When rhombohedral Ca₂MnPt₃ [#166] is calculated with r²SCAN, the modulus of elasticity in shear is 54.4 GPa, the Young's modulus of elasticity is 141 GPa, the Poisson ratio is 0.30, the crystal density is 10.6 g/cm3, the bulk modulus B is 117 GPa and the universal anisotropy is 0.41. We ran r²SCAN on rhombohedral Y₂AgF₇ [#166] and found that its modulus of elasticity in shear is 30.2 GPa, its Young's modulus of elasticity is 80.2 GPa, its Poisson ratio is 0.33, its crystal density is 4.76 g/cm3, its bulk modulus B is 77.4 GPa and its universal anisotropy is 1.5.